At the N12 level, Al2Ga2SiO8 (space group C2/m) (remark: doubtful: it includes the strain energy of another functional's geometry) shows an energy of mixing from Al4SiO8 and Ga4SiO8 in the C2/m structure of -10.27 meV/atom.